Calculated properties

formula  space group  case  functional  result
beta-HfMo2O8  C2/c  Pm on Hf's site, in the growth that favours it most  r2SCAN with HSE06 band edges  formation energy with Fermi level at valence band top (charge +1) 2.52 eV; formation energy with Fermi level at valence band top (charge 0) 2.86 eV; formation energy with Fermi level at valence band top (charge -1) 3.87 eV
Bi2P4O13  C2/c, monoclinic  N replacing O (N_O), 4e (0, 0.27, 0.25), under optimal growth conditions for forming this defect  r2SCAN with HSE06 band edges  formation energy with Fermi level at valence band top (charge +1) 1.57 eV; formation energy with Fermi level at valence band top (charge 0) 2.36 eV; formation energy with Fermi level at valence band top (charge -1) 4.31 eV
Si  -  Fe interstitial defect (Fe_i), defect formation energy minimized over growth conditions  r2SCAN with HSE06 band edges  formation energy with Fermi level at valence band top (charge +2) 2.10 eV; formation energy with Fermi level at valence band top (charge +1) 1.91 eV; formation energy with Fermi level at valence band top (charge 0) 2.37 eV; formation energy with Fermi level at valence band top (charge -1) 3.96 eV
Cu2HgSiSe2S2  Fmm2, orthorhombic  S vacancy defect (v_S), defect formation energy minimized over growth conditions  r2SCAN with HSE06 band edges  formation energy with Fermi level at valence band top (charge +2) 0.75 eV; formation energy with Fermi level at valence band top (charge +1) 1.84 eV; formation energy with Fermi level at valence band top (charge 0) 1.08 eV; formation energy with Fermi level at valence band top (charge -1) 2.45 eV; formation energy with Fermi level at valence band top (charge -2) 4.00 eV